* (100) tetragonal Sr2Ca2Bi2S surface (I4/mmm), 10.3 Å thick layer: PET-MAD-S 1.6 (machine-learned potential) surface energy 0.60 J m-2
* tetragonal LaAl4Ac3O12 (P4/mmm), temperature: 300, grain: 20: Boltzmann equation in PET-MAD, on a structure that the potential relaxed and DFT didn't average phonon thermal conductivity at room temperature from Boltzmann transport with an ML potential 11.14 W/m-K, lattice thermal conductivity along the most conductive direction at room temperature from the Boltzmann transport equation with a machine-learned potential 11.68 W/m-K, κ_L along the lowest-κ direction at room temperature (MLIP, BTE) 10.05 W/m-K, lattice thermal conductivity anisotropy ratio κ_max/κ_min at room temperature (BTE, machine-learned potential) 1.16, MLIP-BTE average κ_lat at room temperature with no isotope scattering 11.15 W/m-K, mean frequency-normalised phonon linewidth at room temperature from MLIP-based Boltzmann transport 1.70 %
* tetragonal LaTiPt2Zn (I-4m2), +2.25% (100) biaxial strain, out-of-plane dimension fixed: DFT (PBEsol) lowest q = 0 optical phonon frequency ν_opt (minus sign if imaginary) 72.52 1/cm
* CuPt-ordered In2AsP (R3m), electrons: r2SCAN with spin–orbit coupling (remark: The undoped crystal's own electrons and holes change the coefficient by 10 μV/K or more up to 10¹⁸ per cm³ at 900 K, and the second set's often at heavier doping and lower temperature too. Those values hang on the gap, and on giving electrons and holes the same relaxation time. r2SCAN usually makes a gap too narrow. HSE06 gives these bands a gap of 0.74 eV) Seebeck coefficient α for a doping density of 1e+18/cm³ at room temperature -126 μV/K, Seebeck coefficient α for a doping density of 1e+19/cm³ at room temperature -41 μV/K
* Ti3MoRe2 (Cmmm), (101) surface: DFT (r2SCAN) surface energy 2.83 J m-2
* Na3Tm2ScO6 (C2/m): DFT (r2SCAN) (remark: 4f levels left out) E_hull 10 meV atom⁻¹, D_calc 5.99 g cm⁻³
* triclinic C6H15ClN4O2 (P1): r2SCAN+rVV10 shifted to the HSE06 gap real part of the refractive index at 589 nm with the electric field 31° off the b axis 1.59, principal refractive index at 589 nm (axis nearly normal to the ab plane) 1.66, refractive index at 589 nm in a direction 30° from the a axis 1.69
* monoclinic La2MgGeO6 (P2_1/c): DFT (PBEsol) shear modulus 85 GPa, modulus of elasticity in tension 215 GPa
* orthorhombic YAsS (Pnma): DFT (r2SCAN) average phonon wavenumber 181 1/cm, Debye temperature Θ_D based on the mean phonon frequency ⟨ω⟩ 347 K, largest phonon DOS gap 0 1/cm, ZPVE 33.7 meV atom⁻¹, specific heat c_v at 298 K 0.356 kJ/(kg K)
* rhombohedral TiGe23N32 (R-3m): r2SCANh mean atomic volume 9.8 Å³ per atom
* Sr2CaSe3 (Cmcm): DFT (r2SCAN) (remark: doubtful) m_e* 0.55 m_0
* tetragonal HfTa2Si2 (P4/mbm): DFT (r2SCAN) average net Bader charge per Hf atom 1.24 e, average net Bader charge per Ta atom 0.68 e, average net Bader charge per Si atom -1.31 e
* cubic CaAg4In (F-43m): DFT (r2SCAN) Fermi-level density of states 0.40 per eV per atom
* orthorhombic Sc3Ag4Ge2Si2 (Immm): DFT (r2SCAN) imaginary part of the interband dielectric function at 0.5 eV 31, imaginary part of the interband dielectric function at 0.75 eV 20, imaginary part of the interband dielectric function at 1 eV 18, imaginary part of the interband dielectric function at 1.25 eV 18, imaginary part of the interband dielectric function at 1.5 eV 17, imaginary part of the interband dielectric function at 2 eV 23
* HfNi2B2 (I4/mmm): DFT (r2SCAN) Drude plasma frequency 4.88 eV, √⟨v_F²⟩ 4.31 ×10⁵ m/s, electrical resistivity times electron MFP 10.3 ×10⁻¹⁶ Ω m², ω_p,min 3.81 eV, plasma frequency along the direction where it is highest 6.52 eV, ρλ product along the best axis 6.58 ×10⁻¹⁶ Ω m²
* tetragonal Rb2Cd2AsI3 (P-4m2): r2SCAN+rVV10 D_calc 4.69 g cm⁻³, decomposition energy ΔE_d (compound minus competing phases) 19 meV atom⁻¹, cohesion energy 2.49 eV/atom
* tetragonal RhIrPt (P4/nmm): DFT (r2SCAN) number of 4d electrons per rhodium atom in filled states 8.2, band center ε_4d − E_F of occupied Rh states -3.11 eV, number of 5d electrons per iridium atom in filled states 7.8, band center ε_5d − E_F of occupied Ir states -3.95 eV, number of 5d electrons per platinum atom in filled states 8.9, band center ε_5d − E_F of occupied Pt states -3.58 eV
* rhombohedral Cs4Rb3NaBr8 (R-3m): r2SCAN+rVV10 E_hull 48 meV atom⁻¹, cohesion energy 3.11 eV/atom, D_calc 3.62 g cm⁻³
* D019 Fe3Ga, +2% uniaxial deformation along [0001], cell otherwise fixed: PBEsol+DMFT largest paramagnetic-state d-shell local moment at long times 1.543 μ_B, instantaneous d-shell moment (maximum over sites) 2.224 μ_B, effective mass enhancement 3.970
* tetragonal Ir2AuB2 (I4/mmm): DFT (r2SCAN) optical absorption per unit volume of a small spherical particle in water between 400 and 700 nm 12 μm²/μm³, optical absorption per unit volume of a small spherical particle in water between 700 and 1350 nm 3.5 μm²/μm³
* V4InGaN2 (P-6m2): DFT (r2SCAN) Fermi-level density of states 0.57 per eV per atom
* tetragonal Na8Cd (I4/mmm): r2SCAN+rVV10 ratio of the second-largest to the largest principal plasma energy 0.99, planar-surface α_s 10 %, T_vis (daylight, 10 nm thick film) 70 %, −ε_1/ε_2 at 633 nm 6.06, optical reflectivity at a wavelength of 633 nm 91 %, reflectance difference between polarizations at 633 nm 0 points
* WSe2 (P63mc), at 600 K: r2SCAN+rVV10 wavenumber below which modes carry 50% of the heat in a polycrystal with 100 nm grains 77 1/cm, wavenumber below which modes carry 90% of the heat in a polycrystal with 100 nm grains 117 1/cm
* α-tin(II) oxide (P4/nmm), Cl substituting for O (Cl(O)), in the growth limit that most favours this defect: r2SCAN+rVV10 with HSE06 band edges (remark: further charges may be stable) defect formation energy of the +1 charge state for E_F at the valence band edge 2.21 eV, defect formation energy of the 0 charge state for E_F at the valence band edge 2.48 eV